Eliashberg theory (on r²SCAN's linear response, with PBEsol's spin-orbit correction) gives Y$_3$PtAl$_3$Ge$_2$ (P$\bar{6}$2m, #189) a Sommerfeld coefficient γ in r2SCAN, with any correction for spin-orbit coupling of 15.45 mJ/(mol K²), a superconducting temperature by anisotropic Eliashberg theory in r2SCAN, with any correction for spin-orbit coupling of 5.3 K, an electron-phonon coupling λ of 0.69, a superconducting temperature by isotropic Eliashberg theory of 4.2 K, a spread of the superconducting gap over the Fermi surface in r2SCAN, with any correction for spin-orbit coupling of 81 % and a London penetration depth without defects in r2SCAN, with any correction for spin-orbit coupling of 82 nm.
Eliashberg theory (on r²SCAN's linear response, with PBEsol's spin-orbit correction) predicts that Ge$_3$Te$_4$ (R$\bar{3}$m, #166) has a Sommerfeld coefficient γ in r2SCAN, with any correction for spin-orbit coupling of 21.71 mJ/(mol K²), a superconducting temperature by anisotropic Eliashberg theory in r2SCAN, with any correction for spin-orbit coupling of 5.6 K, an electron-phonon coupling λ of 1.01, a superconducting temperature by isotropic Eliashberg theory in r2SCAN, with any correction for spin-orbit coupling of 5.2 K, a spread of the superconducting gap over the Fermi surface in r2SCAN, with any correction for spin-orbit coupling of 23 % and a London penetration depth without defects in r2SCAN, with any correction for spin-orbit coupling of 73 nm.
r²SCAN with the coupling to phonons gives Nb$_5$GaB$_2$ (I4/mcm, #140) a Sommerfeld coefficient γ in r2SCAN, with any correction for spin-orbit coupling of 11.58 mJ/(mol K²).
r²SCAN with the coupling to phonons predicts that Sc$_2$SeS (R$\bar{3}$m, #166) (spin-orbit: if heavy) has a Sommerfeld coefficient γ in r2SCAN, with any correction for spin-orbit coupling of 6.52 mJ/(mol K²).
Eliashberg theory (on r²SCAN's linear response, with PBEsol's spin-orbit correction) predicts that LaThN$_2$ (R$\bar{3}$m, #166) has a Sommerfeld coefficient γ in r2SCAN, with any correction for spin-orbit coupling of 4.67 mJ/(mol K²), a superconducting temperature by anisotropic Eliashberg theory in r2SCAN, with any correction for spin-orbit coupling of 1.5 K, an electron-phonon coupling λ of 0.47, a superconducting temperature by isotropic Eliashberg theory of 1.4 K, a London penetration depth without defects in r2SCAN, with any correction for spin-orbit coupling of 50 nm and a coherence length without defects in r2SCAN, with any correction for spin-orbit coupling of 465 nm.
r²SCAN with the coupling to phonons predicts that Ti$_3$VC$_4$ (Cmmm, #65) has a Sommerfeld coefficient γ in r2SCAN, with any correction for spin-orbit coupling of 8.22 mJ/(mol K²).